| Formula | Space group | Theory | Result |
|---|---|---|---|
| TbCo2Ge2 | I4/mmm | r2SCAN | ε2 at 3 eV excluding the intraband (Drude) term 11; ε2 at 5 eV excluding the intraband (Drude) term 9.3 |
| Al5In3Ba2 | P-4m2 | r2SCAN | ε2 at 3 eV excluding the intraband (Drude) term 16; ε2 at 5 eV excluding the intraband (Drude) term 4.2 |
| Zr3HfSi4 | Pm | r2SCAN | ε2 at 3 eV excluding the intraband (Drude) term 15; ε2 at 5 eV excluding the intraband (Drude) term 11 |
| RuTi3 | Immm | r2SCAN | ε2 at 0.5 eV excluding the intraband (Drude) term 54; ε2 at 0.75 eV excluding the intraband (Drude) term 42; ε2 at 1 eV excluding the intraband (Drude) term 27; ε2 at 1.25 eV excluding the intraband (Drude) term 27; ε2 at 1.5 eV excluding the intraband (Drude) term 33; ε2 at 2 eV excluding the intraband (Drude) term 28 |
| W4SrO12 | Im-3m | r²SCAN+U | ε2 at 0.5 eV excluding the intraband (Drude) term 6.1; ε2 at 0.75 eV excluding the intraband (Drude) term 1.5; ε2 at 1 eV excluding the intraband (Drude) term 0.54; ε2 at 1.25 eV excluding the intraband (Drude) term 0.23; ε2 at 1.5 eV excluding the intraband (Drude) term 0.11; ε2 at 2 eV excluding the intraband (Drude) term 0.04 |
| ScInSn | Cmcm | r2SCAN | ε2 at 3 eV excluding the intraband (Drude) term 17; ε2 at 5 eV excluding the intraband (Drude) term 7.9 |
| ZrPb4Sb3O13 | R3m | r2SCAN | ε2 at 3 eV excluding the intraband (Drude) term 0.20; ε2 at 5 eV excluding the intraband (Drude) term 4.1 |
| MgK2Br6 | C2/m | r²SCAN+rVV10 | ε2 at 0.5 eV excluding the intraband (Drude) term 0.00; ε2 at 0.75 eV excluding the intraband (Drude) term 0.03; ε2 at 1 eV excluding the intraband (Drude) term 0.31; ε2 at 1.25 eV excluding the intraband (Drude) term 0.20; ε2 at 1.5 eV excluding the intraband (Drude) term 0.18; ε2 at 2 eV excluding the intraband (Drude) term 0.16 |
| Ga2PtMgBa | Imm2 | r2SCAN | ε2 at 0.5 eV excluding the intraband (Drude) term 54; ε2 at 0.75 eV excluding the intraband (Drude) term 38; ε2 at 1 eV excluding the intraband (Drude) term 39; ε2 at 1.25 eV excluding the intraband (Drude) term 30; ε2 at 1.5 eV excluding the intraband (Drude) term 25; ε2 at 2 eV excluding the intraband (Drude) term 18 |
| Zn9Mg2La3 | Immm | r2SCAN | ε2 at 0.5 eV excluding the intraband (Drude) term 94; ε2 at 0.75 eV excluding the intraband (Drude) term 52; ε2 at 1 eV excluding the intraband (Drude) term 43; ε2 at 1.25 eV excluding the intraband (Drude) term 35; ε2 at 1.5 eV excluding the intraband (Drude) term 30; ε2 at 2 eV excluding the intraband (Drude) term 23 |
| WCu3Se4 | P-43m | r2SCAN | ε2 at 3 eV excluding the intraband (Drude) term 7.6; ε2 at 5 eV excluding the intraband (Drude) term 4.0 |
| InNb4Ta | C2/m | r2SCAN | ε2 at 0.5 eV excluding the intraband (Drude) term 112; ε2 at 0.75 eV excluding the intraband (Drude) term 70; ε2 at 1 eV excluding the intraband (Drude) term 44; ε2 at 1.25 eV excluding the intraband (Drude) term 38; ε2 at 1.5 eV excluding the intraband (Drude) term 30; ε2 at 2 eV excluding the intraband (Drude) term 23 |
| YRh2IrGa4 | R-3m | r2SCAN | ε2 at 3 eV excluding the intraband (Drude) term 12; ε2 at 5 eV excluding the intraband (Drude) term 7.1 |
| tetragonal Mn3Ge | - | r2SCAN | ε2 at 3 eV excluding the intraband (Drude) term 16; ε2 at 5 eV excluding the intraband (Drude) term 9.4 |
| Ga3Nb12Si | Pmmm | r2SCAN | ε2 at 0.5 eV excluding the intraband (Drude) term 117; ε2 at 0.75 eV excluding the intraband (Drude) term 56; ε2 at 1 eV excluding the intraband (Drude) term 32; ε2 at 1.25 eV excluding the intraband (Drude) term 33; ε2 at 1.5 eV excluding the intraband (Drude) term 31; ε2 at 2 eV excluding the intraband (Drude) term 27 |
| Y2SnAs | R-3m | r²SCAN+rVV10 | ε2 at 3 eV excluding the intraband (Drude) term 9.1; ε2 at 5 eV excluding the intraband (Drude) term 8.6 |
| CoAl2Si2 | C2/m | r2SCAN | ε2 at 0.5 eV excluding the intraband (Drude) term 27; ε2 at 0.75 eV excluding the intraband (Drude) term 29; ε2 at 1 eV excluding the intraband (Drude) term 26; ε2 at 1.25 eV excluding the intraband (Drude) term 24; ε2 at 1.5 eV excluding the intraband (Drude) term 24; ε2 at 2 eV excluding the intraband (Drude) term 27 |
| PtNiSc2 | P4/mmm | r2SCAN | ε2 at 3 eV excluding the intraband (Drude) term 7.1; ε2 at 5 eV excluding the intraband (Drude) term 12 |
| AgRhCa2 | Fm-3m | r2SCAN | ε2 at 0.5 eV excluding the intraband (Drude) term 49; ε2 at 0.75 eV excluding the intraband (Drude) term 84; ε2 at 1 eV excluding the intraband (Drude) term 69; ε2 at 1.25 eV excluding the intraband (Drude) term 28; ε2 at 1.5 eV excluding the intraband (Drude) term 17; ε2 at 2 eV excluding the intraband (Drude) term 14 |
| Y2ZrP3 | I4/mmm | r2SCAN | ε2 at 0.5 eV excluding the intraband (Drude) term 5.1; ε2 at 0.75 eV excluding the intraband (Drude) term 2.8; ε2 at 1 eV excluding the intraband (Drude) term 3.9; ε2 at 1.25 eV excluding the intraband (Drude) term 6.2; ε2 at 1.5 eV excluding the intraband (Drude) term 7.2; ε2 at 2 eV excluding the intraband (Drude) term 7.8 |
| La2NCl | R-3m | r2SCAN | ε2 at 0.5 eV excluding the intraband (Drude) term 29; ε2 at 0.75 eV excluding the intraband (Drude) term 24; ε2 at 1 eV excluding the intraband (Drude) term 30; ε2 at 1.25 eV excluding the intraband (Drude) term 25; ε2 at 1.5 eV excluding the intraband (Drude) term 15; ε2 at 2 eV excluding the intraband (Drude) term 4.7 |
| GaPd4Y5 | P4/mmm | r2SCAN | ε2 at 0.5 eV excluding the intraband (Drude) term 73; ε2 at 0.75 eV excluding the intraband (Drude) term 35; ε2 at 1 eV excluding the intraband (Drude) term 21; ε2 at 1.25 eV excluding the intraband (Drude) term 17; ε2 at 1.5 eV excluding the intraband (Drude) term 15; ε2 at 2 eV excluding the intraband (Drude) term 11 |
| MgAgSb | F-43m | r²SCAN+rVV10 | ε2 at 0.5 eV excluding the intraband (Drude) term 0.38; ε2 at 0.75 eV excluding the intraband (Drude) term 4.6; ε2 at 1 eV excluding the intraband (Drude) term 6.2; ε2 at 1.25 eV excluding the intraband (Drude) term 7.2; ε2 at 1.5 eV excluding the intraband (Drude) term 8.3; ε2 at 2 eV excluding the intraband (Drude) term 11 |
| ZnCu4La2Ge3 | P-4m2 | r2SCAN | ε2 at 3 eV excluding the intraband (Drude) term 12; ε2 at 5 eV excluding the intraband (Drude) term 8.3 |
| Ti7ZrN8 | Fm-3m | r2SCAN | ε2 at 0.5 eV excluding the intraband (Drude) term 33; ε2 at 0.75 eV excluding the intraband (Drude) term 9.5; ε2 at 1 eV excluding the intraband (Drude) term 5.0; ε2 at 1.25 eV excluding the intraband (Drude) term 3.8; ε2 at 1.5 eV excluding the intraband (Drude) term 2.1; ε2 at 2 eV excluding the intraband (Drude) term 1.6 |
| AgCu3 | Pmmm | r2SCAN | ε2 at 0.5 eV excluding the intraband (Drude) term 23; ε2 at 0.75 eV excluding the intraband (Drude) term 9.7; ε2 at 1 eV excluding the intraband (Drude) term 3.4; ε2 at 1.25 eV excluding the intraband (Drude) term 1.6; ε2 at 1.5 eV excluding the intraband (Drude) term 1.0; ε2 at 2 eV excluding the intraband (Drude) term 5.7 |
| Ga3La2 | Cmcm | r2SCAN | ε2 at 3 eV excluding the intraband (Drude) term 12; ε2 at 5 eV excluding the intraband (Drude) term 9.3 |
| ZnRh2Sr3 | R-3c | r2SCAN | ε2 at 0.5 eV excluding the intraband (Drude) term 38; ε2 at 0.75 eV excluding the intraband (Drude) term 13; ε2 at 1 eV excluding the intraband (Drude) term 14; ε2 at 1.25 eV excluding the intraband (Drude) term 13; ε2 at 1.5 eV excluding the intraband (Drude) term 13; ε2 at 2 eV excluding the intraband (Drude) term 11 |
| Sn4AlLa2Li3 | P-4m2 | r2SCAN | ε2 at 3 eV excluding the intraband (Drude) term 18; ε2 at 5 eV excluding the intraband (Drude) term 7.0 |
| CuPdMgGe | F-43m | r2SCAN | ε2 at 3 eV excluding the intraband (Drude) term 15; ε2 at 5 eV excluding the intraband (Drude) term 7.3 |
| GaHf4MgC2 | P-6m2 | r2SCAN | ε2 at 0.5 eV excluding the intraband (Drude) term 34; ε2 at 0.75 eV excluding the intraband (Drude) term 34; ε2 at 1 eV excluding the intraband (Drude) term 24; ε2 at 1.25 eV excluding the intraband (Drude) term 18; ε2 at 1.5 eV excluding the intraband (Drude) term 19; ε2 at 2 eV excluding the intraband (Drude) term 12 |
| Cu4Sm3Ge4 | Immm | r2SCAN | ε2 at 0.5 eV excluding the intraband (Drude) term 32; ε2 at 0.75 eV excluding the intraband (Drude) term 20; ε2 at 1 eV excluding the intraband (Drude) term 15; ε2 at 1.25 eV excluding the intraband (Drude) term 14; ε2 at 1.5 eV excluding the intraband (Drude) term 24; ε2 at 2 eV excluding the intraband (Drude) term 16 |